Computed values

formula  theory  remark  ideal work of separation [J m-2]
bcc V(110) deposited on α-BaCu2S2(001)  r2SCAN+rVV10  this method failed a lab check: work of separation  3.38